Simulation summary

r2SCAN+U predicts that BiCrBO5 [#15] has a volume per atom of 10.3 Å³ per atom.
r2SCAN + SOC predicts that YCuSnSe2S [#63] has an undoped electrical conductivity over relaxation time along the a axis at 900 K of 0.0026 ×10¹⁸ per Ω m s, an intrinsic b-axis conductivity per unit relaxation time (σb/τ) at T = 900 K of 0.0022 ×10¹⁸ per Ω m s and a σc/τ (undoped, 900 K) of 0.00065 ×10¹⁸ per Ω m s.
HSE06 predicts that KIn2CrCl6 [P21/c] has a maximum absolute site-projected moment within Cr spheres of 2.76 μB.
HSE06 gives interstitial Pr in Pr4Ga2O9 [P21/c] (remark: further charges may be stable; 4f levels left out) a (+3/+1) level relative to the valence band maximum of 3.90 eV and a (+3/+1) level's depth below the conduction band minimum of 1.25 eV.
r²SCAN gives TiPt3Al2 [#47] a C44 of 79.2 GPa, a C55 of 99.2 GPa and a C66 of 88.3 GPa.
optB88-vdW gives Au2CuPbSe4 [#121] a density of states within about 0.2 eV of the Fermi energy of 0.581 states/eV per atom.
r2SCAN+rVV10 predicts that C13H13Cl2NO [#4] has a magnitude of CQ(N) of 6.62 MHz and a highest ν_NQR(N) of 6.07 MHz.
HSE06 predicts that CsLiMnTe2 [#119] (remark: not the ground state) has a softest optical mode frequency at q = 0 (negative if unstable) of 45.01 cm-1.